First-principles data

| Compound | Space group | Theory | ΔE_hull [meV per atom] | Cohesive energy [eV per atom] | N(EF) [per eV per atom] | γ_band [mJ/(mol K²)] | Mass per unit volume [g/cm3] | Spin-orbit-corrected formation energy per atom [eV per atom] |
|---|---|---|---|---|---|---|---|---|
| CaMnIrGe₂ | I-4m2 | r2SCAN meta-GGA | 3 | 4.66 | 0.41 | 4.80 | 8.02 | -0.618 |